Simulation summary

At the DFT-HSE06 level, GaHf3C (space group Pm-3m) shows a unit-cell volume of 87.26 Å³ and a number of atoms in the cell of 5.
At the DFT-r2SCAN level, Sc (space group P6_3/mmc) shows a unit-cell volume (4 atoms) of 100.1 Å³ and a volume per atom of 25.03 Å³.
At the DFT-r2SCAN level, ZrAg7F15 (space group Cm) shows a unit-cell volume of 671.6 Å³, a number of atoms in the cell of 46 and a volume per atom of 14.60 Å³.
At the DFT-r2SCAN level, ordered Cd0.25Zn0.75O (space group Pm) shows a unit-cell volume of 103.4 Å³ and a number of atoms in the cell of 8.
According to DFT-r2SCAN, IrCaGe2Si (space group I4mm) has a unit-cell volume (Z = 2) of 187.4 Å³ and a volume per atom of 18.74 Å³.
At the DFT-PBE level, A15 Ta3Ge shows a unit-cell volume (Z = 2) of 138.8 Å³.
At the HSE06+D3 level, GaAl3S4F4 (space group P3m1) shows a unit-cell volume of 235.3 Å³ and a number of formula units Z of 1.
According to DFT-r2SCAN, GaAg2BO4 (space group P2_1/c) has a unit-cell volume of 360.0 Å³ and a number of formula units Z of 4.
At the PBE+D3(BJ) level, SiO2 (space group P6_222) shows a unit-cell volume (9 atoms) of 125.2 Å³ and a volume per atom of 13.91 Å³.
At the DFT-PBEsol level, Co2ThSi2 (space group I4/mmm) shows a unit-cell volume of 152.4 Å³, a number of atoms in the cell of 10 and a volume per atom of 15.24 Å³.
At the DFT-r2SCAN level, Sc3O4F (space group Cc) shows a unit-cell volume of 394.9 Å³ and a number of atoms in the cell of 32.
At the AM05 level, ZrSn3Te8 (space group R-3m) shows a unit-cell volume (hexagonal axes, 36 atoms) of 1138 Å³.
According to PET-OMat-S (machine-learned potential), NiPt2CoSi4 (space group Pm) has a unit-cell volume (Z = 1) of 109.7 Å³.
At the r²SCAN+rVV10 level, PmNaBr4 (space group P2/m) shows a unit-cell volume of 195.8 Å³ and a number of formula units Z of 1.
According to PBE+D3(BJ), Hf3TiS3Se5 (space group P3m1) has a unit-cell volume of 268.7 Å³ and a number of atoms in the cell of 12.
At the PET-MAD-S 1.6 (machine-learned potential) level, PdVGe (space group P4/nmm) shows a unit-cell volume of 88.45 Å³ and a number of atoms in the cell of 6.
According to r²SCAN+rVV10, AgPS3 (space group C2/m) has a unit-cell volume (20 atoms) of 419.8 Å³ and a volume per atom of 20.99 Å³.
According to PBE+D3, Zn2P2S6 (space group C2/m) has a unit-cell volume (20 atoms) of 387.8 Å³.
According to DFT-r2SCAN, Sc5Ga2Sb2 (space group Cmce) has a unit-cell volume (Z = 4) of 799.9 Å³.
According to DFT-r2SCAN, Li6Mg2Sr (space group Immm) has a unit-cell volume of 467.8 Å³, a number of atoms in the cell of 18 and a volume per atom of 25.99 Å³.
At the r²SCAN+U level, V3RbO6 (space group P-1) shows a unit-cell volume of 301.8 Å³ and a number of atoms in the cell of 20.
At the r²SCAN+rVV10 level, Mo2SiSe2S4 (space group P-3m1) shows a unit-cell volume (Z = 1) of 170.4 Å³.
At the HSEsol level, CdPb3Se4 (space group Pm-3m) shows a unit-cell volume (Z = 1) of 214.8 Å³.
At the SevenNet-0+D3(BJ) (machine-learned potential) level, Cd3CaF4Cl4 (space group Pm) shows a unit-cell volume of 239.4 Å³ and a number of atoms in the cell of 12.